Calculated properties

- L12 Mn3Ir (space group Pm-3m): HSE conventional cell volume 59.80 Å³, number of atoms in the cell 4
- NbMnAl2 (space group Imm2): HSE conventional cell volume (Z = 2) 110.9 Å³
- K3Cr2P3S12 (space group P21/c, #14): optB86b-vdW (remark: it relaxed far from the starting structure) conventional cell volume 2037 Å³, number of formula units Z 4
- LiLa2AgO2S2 (space group P-4m2, #115): GGA-PBEsol conventional cell volume (Z = 1) 140.0 Å³
- MnCoSi2 (space group P4/mmm, #123): r²SCAN conventional cell volume 41.36 Å³, number of formula units Z 1
- KBe(CO3)F (space group P3c1, #158): HSE conventional cell volume 178.5 Å³, number of formula units Z 2
- Cd2ZnS3 (space group Imm2, #44): PET-OMAD-S (machine-learned potential) conventional cell volume (Z = 2) 273.0 Å³, volume per atom 22.75 Å³
- TeSeO4 (space group C2221, #20): MS-B86bl conventional cell volume (24 atoms) 380.7 Å³, volume per atom 15.86 Å³
- MnCo2Pt9 (space group P4/mmm): PET-OMat-S (machine-learned potential) conventional cell volume (Z = 1) 177.7 Å³, volume per atom 14.81 Å³
- Y4HfRu (space group P4/mmm, #123): r²SCAN conventional cell volume (6 atoms) 164.1 Å³, volume per atom 27.35 Å³
- ScAuAl (space group P63mc, #186): r²SCAN conventional cell volume 110.2 Å³, number of formula units Z 2
- BaSrCuSb2 (space group Cmc21, #36): HISS conventional cell volume (Z = 4) 663.7 Å³, volume per atom 33.18 Å³